Calculated properties

| Compound | Space group | System | Method | Result |
|---|---|---|---|---|
| SrClBr | R-3m | -0.5% biaxial strain parallel to (11-20) | HSE06 hybrid DFT | theoretical lowest direct band-gap energy E_dir 6.162 eV |
| beta-CsBiS2 | - | - | r2SCAN and r2SCAN+rVV10 | maximum polar-mode LO frequency ωLO 326 cm-1 |
| BaCuScTe2Se | Cmcm | Cu vacancy migration, ion charge: 1, path: the easiest | r2SCAN+rVV10 on a learned potential's paths | migration barrier Em 1.06 eV |
| TiFeCoZn | Pmmm | - | r2SCAN meta-GGA | 3d-projected electron count per Ti site in the occupied bands 3.1; mean energy of the filled titanium 3d states measured from the Fermi level -2.08 eV; 3d-projected electron count per Fe site in the occupied bands 6.8; mean energy of the filled iron 3d states measured from the Fermi level -2.51 eV; 3d-projected electron count per Co site in the occupied bands 7.9; mean energy of the filled cobalt 3d states measured from the Fermi level -2.22 eV |